Task: estimate the r2SCAN+rVV10 result for Sn2GeS4 [P21/c].
Answer: pressure coefficient of the band gap dE_g/dP -162 meV/GPa, calculated hydrostatic deformation potential of the gap (dE_g/dlnV) 3.47 eV, calculated slope of the minimum direct gap vs. ln(V/V0) 2.92 eV and bulk modulus −V(∂P/∂V) 21.4 GPa

Q: What does r2SCAN+rVV10 give for BiGe2Te4 [Cmcm, No. 63]?
A: The L* (CIELAB colour) is 85, the redness (a*) is 0.00, the CIE b* is 1 and the colour coordinate C* (CIELAB) is 1.

Q: What does r²SCAN give for CaCuP [P63/mmc]?
A: The 3d orbital population per Cu atom (occupied states) is 9.8, the centroid of the occupied Cu 3d PDOS (EF = 0) is -3.91 eV, the 3p orbital population per P atom (occupied states) is 4.7 and the centroid of the occupied P 3p PDOS (EF = 0) is -3.80 eV.

Q: What does HSE06 give for Ba2SrY3Ag3Sn3 [Imm2, No. 44] (+1% equibiaxial strain in (100))?
A: The calculated Eg is 0.00 eV.

Task: estimate the r2SCAN+rVV10 result for KNa2PuBr6 [R3, No. 146].
Answer: energy above the ground-state hull 43 meV per atom, cohesive energy Ec 3.45 eV per atom, ρ 4.08 g/cm3 and heat of formation with spin-orbit effects included -1.856 eV per atom

Q: What does r²SCAN give for the Y2MgZn4(100) surface [C2/m, No. 12] (outermost layer Zn, subsurface YZn)?
A: The E_vac − EF is 3.65 eV.

Task: estimate the r2SCAN+rVV10 result for Sr2GaBi5 [I4mm, No. 107].
Answer: nearest-neighbour bond length d(Ga–Bi) 3.13 Å and nearest-neighbour bond length d(Sr–Bi) 3.45 Å

Task: estimate the r2SCAN+rVV10 result for InGaTe3 [Cc, No. 9].
Answer: m*_DOS (electrons) 0.65 m_e, electron effective density of states (Nc) at 300 K 1.3e+19 cm⁻³, energy difference between the first and second conduction bands 0.15 eV, mh* 0.40 m_e, hole DOS effective mass 0.62 m_e and effective density of states in the valence band at 300 K 1.2e+19 cm⁻³

Q: What does r2SCAN+rVV10 give for CeOI2 [R3m, No. 160]?
A: The heat of formation is -2.22 eV per atom.

Task: estimate the r2SCAN+rVV10 with HSE06 band edges result for the cubic GaN(110)/rhombohedral ZnSnO3(11-20) interface.
Answer: valence band offset ΔEv (positive if lower in ZnSnO3) 0.95 eV and conduction band offset ΔEc (positive if lower in ZnSnO3) 0.81 eV

Task: estimate the HSE06+SOC result for p-type conduction in As2SeS2 [R-3m, No. 166].
Answer: 900 K Seebeck coefficient when doped to 1e+18 carriers per cubic centimeter 694 μV K⁻¹, 900 K Seebeck coefficient when doped to 1e+19 carriers per cubic centimeter 556 μV K⁻¹, 900 K Seebeck coefficient when doped to 1e+20 carriers per cubic centimeter 359 μV K⁻¹ and 900 K Seebeck coefficient when doped to 1e+21 carriers per cubic centimeter 171 μV K⁻¹

Task: estimate the r²SCAN result for TaRh5Zn4 [P4/mmm, No. 123].
Answer: mean net atomic charge of Ta from Bader analysis 1.51 e, mean net atomic charge of Rh from Bader analysis -0.65 e and mean net atomic charge of Zn from Bader analysis 0.43 e

Task: estimate the HSE06 result for Ba2SrTaO6 [P21/c].
Answer: calculated Eg 0.35 eV

Q: What does HSE06+SOC give for Sb4SiTe7 [P-3m1, No. 164]?
A: The intrinsic electrical conductivity divided by the relaxation time at 600 K is 0.76 ×10¹⁸ per Ω m s.

Q: What does r2SCAN+rVV10 give for a (011) slab of (NO)(B2F7) [P1, No. 1]?
A: The E_surf is 0.14 J m-2.

Q: What does r²SCAN give for ZrCuGeAs [P4/nmm]?
A: The Drude plasma energy is 3.1 eV, the square root of the mean-square Fermi velocity is 0.70 ×10⁶ m/s, the ħω_ln is 21 meV, the coupling-weighted RMS phonon energy is 23 meV, the electron-phonon coupling constant λ times mean square phonon energy is 76 meV² and the energy below which phonons contribute 50% of the EPC constant λ is 24 meV.

Q: What does PBEsol give for Ga2GeTe [I-42d, No. 122] (+1% equibiaxial strain in (001))?
A: The elastic strain energy is 1.342 meV per atom and the mean in-plane normal stress in the tension-positive convention is 0.807 GPa.

Q: What does r2SCAN+U give for Sr3Fe2MoO9 [P-3m1, No. 164]?
A: The Fe-site Vzz is 0.94 ×10²¹ V/m², the Fe quadrupolar asymmetry parameter ηQ is 0.00, the Mo-site Vzz is 0.52 ×10²¹ V/m², the Mo quadrupolar asymmetry parameter ηQ is 0.00, the modulus of the molybdenum nuclear quadrupole coupling e²Qq/h is 0.278 MHz and the highest nuclear quadrupole resonance frequency of molybdenum is 0.083 MHz.

Task: estimate the HSE06 result for Hf2VTe4 [C2/m, No. 12].
Answer: calculated Eg 0.00 eV

Q: What does r2SCAN+rVV10 give for an orthorhombic ZrSi2(001)/cubic Cu(110) junction, fit 2?
A: The W_sep is 3.01 J m-2, the minimum atom–atom distance between film and substrate is 2.22 Å and the interfacial contact potential is -0.129 eV.

Q: What does r²SCAN give for Sr2BiOsO6 [C2/m]?
A: The atomic volume is 14.5 Å³ per atom.

Q: What does r2SCAN+rVV10 give for In2SiF8 [C2/m, No. 12]?
A: The average electron effective mass is 0.73 m_e.

Task: estimate the r²SCAN result for InBPSb [P3m1] (-2.4% uniaxial strain along [1-100]) (remark: doubtful: the gap is so narrow that the bands may be crossed or inverted).
Answer: calculated smallest valence-to-conduction band gap at the same k-point 0.662 eV

Q: What does r2SCAN+rVV10 give for LiSc3Cl8 [R-3m]?
A: The C11 is 62.6 GPa, the C12 is 17.7 GPa, the C13 is 9.1 GPa, the C33 is 27.6 GPa, the C44 is 6.4 GPa and the C14 is 1.0 GPa.